Computed values

Ba3LaAg4 (R-3m) by PET-OMAD-S (machine-learned potential) => unit-cell volume (hexagonal axes, Z = 3) 733.8 Å³